First-principles data

| Formula | Theory | Result |
|---|---|---|
| face-centered cubic Au(111) on a SiO<sub>2</sub>(101) (P4<sub>1</sub>2<sub>1</sub>2) substrate | r2SCAN+rVV10 | minimum interfacial distance 2.28 Å; interfacial dipole energy -2.40 eV |
| tetragonal NbAs(001) on a cubic Laves phase MgCu<sub>2</sub>(111) substrate, fit 3 | r2SCAN+rVV10 | minimum interfacial distance 2.45 Å |
| D8m W<sub>5</sub>Si<sub>3</sub>(101) on an orthorhombic CdP<sub>2</sub>(010) substrate, fit 2 | r2SCAN+rVV10 | minimum interfacial distance 2.35 Å; interfacial dipole energy 0.872 eV |
| hexagonal Mg(0001) on a cubic Rb<sub>2</sub>Se(110) substrate, fit 3 | r2SCAN+rVV10 | minimum interfacial distance 2.64 Å; interfacial dipole energy 2.11 eV |
| orthorhombic Sr<sub>2</sub>In<sub>2</sub>O<sub>5</sub>(100) on a cubic AlAs(110) substrate | r2SCAN+rVV10 | minimum interfacial distance 1.67 Å |
| Fm-3m Co(111) on P63/mmc BN(0001) | r2SCAN+rVV10 | minimum interfacial distance 2.16 Å; interfacial dipole energy 1.70 eV |
| I4/mmm In(101) on C2/c Nb2O5(100) | r2SCAN+rVV10 | minimum interfacial distance 2.30 Å; interfacial dipole energy -0.96 eV |
| Pm-3m NiAl(110) on F-43m CdS(110) | r2SCAN+rVV10 | minimum interfacial distance 2.31 Å; interfacial dipole energy 0.56 eV |
| P63mc CdSe(0001)A on P-3m1 BaMg2P2(0001) | r2SCAN+rVV10 | minimum interfacial distance 2.56 Å |
| C49 ZrSi<sub>2</sub>(010) on a cubic CdSe(110) substrate | r2SCAN+rVV10 | minimum interfacial distance 2.62 Å; interfacial dipole energy -1.26 eV |
| 3C-Ag(111) on a TiO<sub>2</sub>(101) (I4<sub>1</sub>/amd) substrate | r2SCAN+rVV10 | minimum interfacial distance 2.29 Å; interfacial dipole energy -0.53 eV |
| cubic AlP(110) on a rhombohedral BiAlO<sub>3</sub>(11-20) substrate | r2SCAN+rVV10 | minimum interfacial distance 1.75 Å |
| P63/mmc Lu(10-11) on Fm-3m BaSe(100) | r2SCAN+rVV10 | minimum interfacial distance 2.86 Å; interfacial dipole energy 1.21 eV |
| hexagonal Pt<sub>2</sub>Ge(10-10) on a cubic CsF(110) substrate | r2SCAN+rVV10 | minimum interfacial distance 1.91 Å; interfacial dipole energy 2.52 eV |
| α-Tl(0001) on a cubic BaS(100) substrate | r2SCAN+rVV10 | minimum interfacial distance 3.02 Å; interfacial dipole energy 0.99 eV |
| orthorhombic V<sub>3</sub>B<sub>4</sub>(001) on a tetragonal TaP(001) substrate | r2SCAN+rVV10 | minimum interfacial distance 2.42 Å; CPD -0.406 eV |
| Pm-3m FeCo(110) on Pnnm RuP2(010) | r2SCAN+rVV10 | minimum interfacial distance 2.16 Å; interfacial dipole energy -0.164 eV |
| Fm-3m Pt(100) on I41/a SrZnF4(001) | r2SCAN+rVV10 | minimum interfacial distance 2.37 Å; interfacial dipole energy 0.817 eV |
| tetragonal SrWO<sub>4</sub>(001) on a pyrochlore La<sub>2</sub>Sn<sub>2</sub>O<sub>7</sub>(100) substrate | r2SCAN+rVV10 | minimum interfacial distance 2.40 Å |
| hexagonal NbB<sub>2</sub>(10-11) on a tetragonal InGaAs<sub>2</sub>(100) [zincblende (110)] substrate | r2SCAN+rVV10 | minimum interfacial distance 2.07 Å; interfacial dipole energy 0.0175 eV |
| face-centered cubic Pt(111) on a trigonal AlPO<sub>4</sub>(0001) substrate, fit 3 | r2SCAN+rVV10 | minimum interfacial distance 2.08 Å |
| SiO<sub>2</sub>(100) (P4<sub>1</sub>2<sub>1</sub>2) on a monoclinic Zn<sub>3</sub>Mo<sub>2</sub>O<sub>9</sub>(001) substrate, fit 3 | r2SCAN+rVV10 | minimum interfacial distance 1.59 Å |
| Fm-3m Ag(111) on I4/mmm Ca2ZnN2(001) | r2SCAN+rVV10 | minimum interfacial distance 2.54 Å; interfacial dipole energy 2.31 eV |
| Pm-3m NiAl(110) on I-42d MgGeAs2(110) | r2SCAN+rVV10 | minimum interfacial distance 2.42 Å; interfacial dipole energy 0.45 eV |
| rhombohedral CsICl<sub>2</sub>(11-20) on a SiO<sub>2</sub>(100) (P4<sub>1</sub>2<sub>1</sub>2) substrate | r2SCAN+rVV10 | minimum interfacial distance 1.99 Å |
| cubic ZrMo<sub>2</sub>(111) on a hexagonal MoS<sub>2</sub>(0001) substrate | r2SCAN+rVV10 | minimum interfacial distance 2.44 Å; interfacial dipole energy -1.54 eV |
| orthorhombic Cu<sub>3</sub>Ge(100) on an orthorhombic Ag<sub>2</sub>SiO<sub>3</sub>(010) substrate | r2SCAN+rVV10 | minimum interfacial distance 1.97 Å; interfacial dipole energy -0.15 eV |
| Fm-3m CoSi2(111) on P-3m1 SrMg2Sb2(0001) | r2SCAN+rVV10 | minimum interfacial distance 2.63 Å; interfacial dipole energy 1.43 eV |
| LaBi(100) (Fm-3m) deposited on BaSnF6(10-10) (R-3) | r2SCAN+rVV10 | minimum interfacial distance 2.19 Å; interfacial dipole energy -1.00 eV |
| F-43m InP(110) on Fd-3m C(110) | r2SCAN+rVV10 | minimum interfacial distance 1.88 Å |
| hexagonal NbAu<sub>2</sub>(11-20) on a cubic PbS(100) substrate | r2SCAN+rVV10 | minimum interfacial distance 2.39 Å; interfacial dipole energy 0.80 eV |
| Ia-3 Sc2O3(100) on F-43m SiC(100) | r2SCAN+rVV10 | minimum interfacial distance 1.62 Å |